Computed values

rhombohedral FeCo6 [R-3m] by r2SCAN => site-projected magnetic moment of Fe 2.96 μB
orthorhombic CeP5O14 [Pmna] by r2SCAN+U => site-projected magnetic moment of Ce 0.95 μB
rhombohedral PaPu6O12 [R-3] by r2SCAN => site-projected magnetic moment of Pa 0.08 μB, site-projected magnetic moment of Pu 4.21 μB
orthorhombic Mn2PdPt3 [Pmc21] by r2SCAN => site-projected magnetic moment of Pd -0.09 μB
tetragonal TiFeCo2 [P4/mmm] by r2SCAN => site-projected magnetic moment of Ti -0.31 μB, site-projected magnetic moment of Fe 3.15 μB, site-projected magnetic moment of Co 1.68 μB
monoclinic NaWF6 [C2/m] by r2SCAN+U => site-projected magnetic moment of W 0.45 μB
monoclinic Sc2ZrAu3 [P2/m] by r2SCAN => site-projected magnetic moment of Sc 0.07 μB, site-projected magnetic moment of Zr 0.43 μB
tetragonal MnFe4SiB2 [I4/mcm] by r2SCAN => site-projected magnetic moment of Mn 2.59 μB, site-projected magnetic moment of Fe 2.22 μB, site-projected magnetic moment of Si -0.12 μB, site-projected magnetic moment of B -0.13 μB
CrVO2Br2 [Pmm2] by r2SCAN+U+rVV10 => site-projected magnetic moment of Cr 2.47 μB, site-projected magnetic moment of V 1.54 μB
orthorhombic CrRu6Ga5 [Immm] by r2SCAN => site-projected magnetic moment of Cr 2.55 μB
trigonal RbKPuF6 [P-31c] by r2SCAN+U => site-projected magnetic moment of Pu 3.51 μB
orthorhombic Ni6PtCu5 [Immm] by r2SCAN => site-projected magnetic moment of Pt 0.25 μB
monoclinic CsCrSnF6 [Cm] by r2SCAN+U => site-projected magnetic moment of Cr 2.34 μB
tetragonal Mn2FeCuN [P4/mmm] by r2SCAN => site-projected magnetic moment of Mn 3.15 μB, site-projected magnetic moment of Fe 2.44 μB, site-projected magnetic moment of Cu 0.07 μB
rhombohedral SrCoSi2 [R-3m] by r2SCAN => site-projected magnetic moment of Sr 0.03 μB, site-projected magnetic moment of Co 0.77 μB
hexagonal Hf3Fe2Zn3 [P-62m] by r2SCAN => site-projected magnetic moment of Hf -0.17 μB, site-projected magnetic moment of Fe 2.06 μB